DFT-r2SCAN predicts that Y2OS2 in P2_1/c has a lattice thermal conductivity in r2SCAN at 300 K in the best direction of 4.57 W/(m K).
DFT-r2SCAN gives Ba2LaSbO6 in R-3 a lattice thermal conductivity in r2SCAN at 300 K in the best direction of 1.19 W/(m K).